| crystal | symmetry | theory | result |
|---|---|---|---|
| Sc4AuGa3 | Pmm2 | r²SCAN | number of electrons in occupied 3d states per Sc atom 1.8; occupied Sc 3d band center relative to the Fermi level -1.71 eV; number of electrons in occupied 5d states per Au atom 9.5; occupied Au 5d band center relative to the Fermi level -5.45 eV; number of electrons in occupied 4s states per Ga atom 1.2; occupied Ga 4s band center relative to the Fermi level -6.54 eV |
| RaAl(BO3)F2 | P-62c | r²SCAN | number of electrons in occupied 3p states per Al atom 0.6; VBM-referenced center of mass of the occupied Al 3p partial DOS -4.09 eV; number of electrons in occupied 2p states per B atom 1.1; VBM-referenced center of mass of the occupied B 2p partial DOS -3.72 eV; number of electrons in occupied 2p states per O atom 5.1; VBM-referenced center of mass of the occupied O 2p partial DOS -2.10 eV |
| PaPu<sub>4</sub>O<sub>10</sub> | I4/m, No. 87 | r²SCAN+U | number of electrons in occupied 6d states per Pa atom 1.5; occupied Pa 6d band center relative to the Fermi level -5.68 eV; number of electrons in occupied 5f states per Pa atom 1.5; occupied Pa 5f band center relative to the Fermi level -4.03 eV; number of electrons in occupied 6d states per Pu atom 1.3; occupied Pu 6d band center relative to the Fermi level -5.28 eV |
| C<sub>12</sub>H<sub>11</sub>ClN<sub>4</sub>O<sub>4</sub> | P-1, No. 2 | r²SCAN+rVV10 | number of electrons in occupied 2p states per N atom 3.4; VBM-referenced center of mass of the occupied N 2p partial DOS -5.12 eV; number of electrons in occupied 3p states per Cl atom 5.0; VBM-referenced center of mass of the occupied Cl 3p partial DOS -3.14 eV |